{"compound": "LiCl(100) grown on tetragonal GeO₂(100)", "method": "r²SCAN+rVV10", "work of separation [J/m²]": 0.198, "minimum interfacial distance [angstrom]": 2.39, "interface dipole potential [eV]": 0.143}
{"compound": "Cs₂NaAl₃F₁₂", "space_group": "#166", "method": "diffusion Monte Carlo on cohesion (with LDA's fixed nodes)", "DMC cohesive energy [eV per atom]": 5.038}
{"compound": "Sr2EuS3", "space_group": "P-3m1", "method": "r²SCAN+rVV10", "saturation magnetic polarisation Js [T]": 0.51, "spin polarization P at the Fermi energy [%]": 94}
{"compound": "TaRuRhIn", "space_group": "#216", "system": "Mössbauer signal from 99Ru nuclei", "method": "DFT-r2SCAN", "chemical isomer shift of Ru relative to ruthenium metal [mm/s]": -0.36, "quadrupolar coupling constant at the Ru nucleus [mm/s]": 0.00}
{"compound": "ZnMnSnF₆", "space_group": "#163", "method": "r²SCAN+U", "compression modulus [GPa]": 71}
{"compound": "Ra₈Sn₃Bi", "space_group": "#221", "method": "DFT-r2SCAN", "atomic volume [A^3/atom]": 54.0}
{"compound": "Nb₆Co₁₆Si₇", "space_group": "#225", "method": "DFT-r2SCAN", "mean Bader effective charge QB of Nb [e]": 1.18, "mean Bader effective charge QB of Co [e]": -0.48, "mean Bader effective charge QB of Si [e]": 0.08}
{"compound": "RbCmTe₄", "space_group": "#125", "method": "r²SCAN+rVV10", "effective hole mass parallel to the ab plane [mₑ]": 0.37}